1. C₆H₁₆GaNO (P2₁, no. 4): r2SCAN+rVV10 E_hull 124 meV/atom, cohesion energy 4.03 eV/atom, density ρ 1.49 g/cm³
2. NaNpTe₂O₈ (P1̄, no. 2): DFT-r2SCAN E_hull 82 meV/atom, cohesion energy 4.53 eV/atom, density ρ 5.68 g/cm³, spin-orbit-corrected formation energy per atom -1.822 eV/atom
3. K₂MoCl₆ (C2/m, no. 12): r2SCAN+U+rVV10 E_hull 8 meV/atom, density ρ 2.75 g/cm³
4. Tl₃PaF₈ (Pm3̄m, no. 221): DFT-r2SCAN E_hull 7 meV/atom, cohesion energy 4.68 eV/atom, density ρ 7.14 g/cm³, spin-orbit-corrected formation energy per atom -3.005 eV/atom
5. RbLiTb₂S₄ (Cmcm, no. 63): DFT-r2SCAN (remark: 4f levels left out) E_hull 2 meV/atom, density ρ 4.63 g/cm³
6. NaTiO(AsO₄) (P2₁/c, no. 14): DFT-r2SCAN E_hull 0.0 meV/atom, cohesion energy 5.17 eV/atom, density ρ 3.89 g/cm³
7. MgHfNi2Bi2 (I-42d): DFT-r2SCAN E_hull 0.0 meV/atom, cohesion energy 4.02 eV/atom, density ρ 10.29 g/cm³, spin-orbit-corrected formation energy per atom -0.319 eV/atom
8. Mn₂Cr(PO₄)₃ (C2/c, no. 15): r2SCAN+U E_hull 87 meV/atom, density ρ 3.53 g/cm³
9. Co₃PaO₆ (P1̄, no. 2): r2SCAN+U E_hull 253 meV/atom, density ρ 5.44 g/cm³, spin-orbit-corrected formation energy per atom -1.970 eV/atom
10. RbLa2CuSe3S (Cmcm): r2SCAN+rVV10 E_hull 19 meV/atom, cohesion energy 4.93 eV/atom, density ρ 5.11 g/cm³
11. NaMgPO₄ (Pnma, no. 62): DFT-r2SCAN E_hull 0.0 meV/atom, cohesion energy 5.21 eV/atom, density ρ 3.05 g/cm³
12. C₁₄H₁₈N₂OS (P1̄, no. 2): r2SCAN+rVV10 E_hull 126 meV/atom, cohesion energy 4.75 eV/atom, density ρ 1.37 g/cm³
13. Rb₂UTe₃ (C2/m, no. 12): r2SCAN+rVV10 E_hull 6 meV/atom, cohesion energy 3.74 eV/atom, density ρ 5.44 g/cm³, spin-orbit-corrected formation energy per atom -1.203 eV/atom
14. K₃OsBr₂F₆ (C2/m, no. 12): DFT-r2SCAN E_hull 63 meV/atom, cohesion energy 3.75 eV/atom, density ρ 3.22 g/cm³, spin-orbit-corrected formation energy per atom -2.205 eV/atom
15. Hg₂Cd₂ZnSe₅ (I4̄m2, no. 119): r2SCAN+rVV10 E_hull 23 meV/atom, cohesion energy 2.47 eV/atom, density ρ 6.60 g/cm³, spin-orbit-corrected formation energy per atom -0.539 eV/atom
16. cubic Ni₃B₇O₁₃Cl: r2SCAN+U E_hull 13 meV/atom, density ρ 3.82 g/cm³